compound; space group; method; remark; result
trigonal In1 Li3 O3; P3̄1c; r2SCAN; -; "unit cell volume 281.1 Å³; number of formula units Z 4; volume per atom 10.04 Å³"
trigonal Ba1 O6 Rh1 Sc1; P312; PBEsol; -; unit cell volume (Z = 1) 137.7 Å³
orthorhombic Ni3 Pd3 Pt2; Pmmm; HISS; doubtful: the cell isn't fully relaxed; "unit cell volume 112.0 Å³; number of formula units Z 1"
trigonal Bi4 Ge1 Te7; P3̄m1; LDA; -; unit cell volume (12 atoms) 378.1 Å³
LaAl2Ga2; P-3m1; PBE; -; "unit cell volume 116.1 Å³; number of atoms in the cell 5"
Sc4SnBiTe2; P2/m; PBEsol; -; "unit cell volume 200.0 Å³; number of formula units Z 1"
NaAgGa2S4; I-4; PBEsol; -; unit cell volume (Z = 2) 349.7 Å³
monoclinic Co1 Ni2 Pt3; C2/m; SevenNet-l3i5 (machine-learned potential); -; "unit cell volume 160.8 Å³; number of atoms in the cell 12"
trigonal Ga2 S1 Se1; P3̄m1; LDA; -; "unit cell volume 177.6 Å³; number of formula units Z 2"
trigonal Al3 Ge1 Li1 Sb2; P3m1; r2SCAN; -; unit cell volume (Z = 1) 170.7 Å³
monoclinic Hf1 K2 Sn1 Te4; P2/m; SevenNet-l3i5 (machine-learned potential); -; "unit cell volume 281.8 Å³; number of atoms in the cell 8"
monoclinic As4 Mg2 Pb1 Sn3; Pm; MACE-MPA-0 (machine-learned potential); -; unit cell volume (10 atoms) 252.8 Å³
rhombohedral Au1 In2 Ni1; R3m; PET-OMat-S (machine-learned potential); -; unit cell volume (hexagonal axes, Z = 3) 241.6 Å³
monoclinic O15 Pb5 Ti2 Zr3; Cm; PBEsol; -; "unit cell volume 680.7 Å³; number of atoms in the cell 50"
alpha-GeTe; -; rVV10; -; "unit cell volume (hexagonal axes, 6 atoms) 176.0 Å³; volume per atom 29.34 Å³"
monoclinic Al1 Cu1 S6 Te2 Zn6; Cm; r2SCAN; -; "unit cell volume 681.6 Å³; number of formula units Z 2"
L12 Mn₃Ge; -; r2SCAN; -; unit cell volume (Z = 1) 55.28 Å³
orthorhombic As1 Mn2 N1 Sr1; Cmcm; SevenNet-l3i5 (machine-learned potential); -; unit cell volume (Z = 4) 327.7 Å³
cubic As1 F6 Fr2 Rb1; Fm3̄m; r2SCAN; -; "unit cell volume 857.2 Å³; number of atoms in the cell 40"
orthorhombic As3 Ga3 In1 N1; Amm2; PBEsol; -; unit cell volume (Z = 2) 332.4 Å³
tetragonal Al4 N1 P1 Sb2; P4̄m2; HSE06; -; "unit cell volume 166.6 Å³; number of formula units Z 1"
rhombohedral Bi1 K1 O6 Ti2; R3; MACE-MPA-0 (machine-learned potential); -; "unit cell volume (hexagonal axes) 379.9 Å³; number of atoms in the cell 30"
Pb2ZrTiO6; P4mm; MACE-MPA-0 (machine-learned potential); -; "unit cell volume 146.8 Å³; number of atoms in the cell 10"
rhombohedral Cs1 Lu1 S2; R3̄m; PBE; -; unit cell volume (hexagonal axes, 12 atoms) 339.5 Å³
inverse perovskite LiBaF₃; -; r2SCAN; -; unit cell volume (Z = 1) 63.15 Å³
cubic Al1 Mo2; Fm3̄m; SevenNet-l3i5 (machine-learned potential); -; unit cell volume (12 atoms) 221.3 Å³
monoclinic Ba3 Ge4 Sn2; C2/m; r2SCAN; -; "unit cell volume 551.3 Å³; number of atoms in the cell 18"
cubic Ti1 Zn4 Zr1; F4̄3m; LDA; -; "unit cell volume 355.1 Å³; number of formula units Z 4"
tetragonal Ge2 Ni4 Sr1; I4/mcm; PBE; -; "unit cell volume 423.6 Å³; number of formula units Z 4"
BaGa2Si2O8; C2/c; r2SCAN+D4; -; "unit cell volume 1522 Å³; number of formula units Z 8; volume per atom 14.63 Å³"
orthorhombic Ge3 Sn1 Te4; Pmmm; rSCAN; -; "unit cell volume 225.4 Å³; number of atoms in the cell 8; volume per atom 28.17 Å³"
TiNb2Ru3; P4/mmm; MS-PBEl; -; unit cell volume (Z = 1) 91.64 Å³